1. tetragonal Cd₆S₇Zn (space group I4̄m2, No. 119): PET-OMat-S+D3(BJ) (machine-learned potential) volume of the unit cell 680.4 Å³, number of formula units Z 2
2. B2 AgMg: PET-MAD-S 1.6 (machine-learned potential) unit cell volume (2 atoms) 35.94 Å³, volume per atom 17.97 Å³
3. monoclinic ordered GaTe₀.₂₅Se₀.₇₅ (space group Pm, No. 6): r2SCAN+D3(BJ) volume of the unit cell (8 atoms) 208.1 Å³
4. orthorhombic Ir₂TiVY (space group F222, No. 22): MACE-MPA-0 (machine-learned potential) (remark: doubtful: it relaxed to a cell whose proportions differ from the given one's by over 8%) volume of the conventional unit cell 374.3 Å³, number of formula units Z 4
5. PdBiTe (space group P213): DFT (PBEsol) volume of the conventional unit cell 293.7 Å³, number of atoms in the cell 12
6. RbSc2Cl7 (space group Cmmm): PET-OMat-S (machine-learned potential) volume of the conventional unit cell 541.0 Å³, number of atoms in the cell 20, volume per atom 27.05 Å³
7. orthorhombic N₃Nb₂O₂Sc (space group Cmcm, No. 63): r2SCAN meta-GGA unit-cell volume (32 atoms) 416.0 Å³, volume per atom 13.00 Å³
8. orthorhombic BiTaO₄ (bismuth tantalate) (space group Cmc2₁, No. 36): HSE06 hybrid DFT volume of the unit cell (Z = 4) 336.5 Å³
9. BaBi2S4 (space group R-3m): r2SCAN+rVV10 volume of the unit cell (hexagonal axes) 583.3 Å³, number of atoms in the cell 21, volume per atom 27.78 Å³
10. cubic LuMgNi₄ (space group F4̄3m, No. 216): DFT (PBEsol) unit-cell volume (24 atoms) 320.6 Å³
11. monoclinic Ag₂Br₆Pd (space group C2, No. 5): r2SCAN meta-GGA volume of the conventional unit cell 504.0 Å³, number of formula units Z 2
12. trigonal C₂Hf₂Mo₃Ti (space group P3m1, No. 156): PET-OMat-S (machine-learned potential) cell volume V (8 atoms) 120.1 Å³, volume per atom 15.02 Å³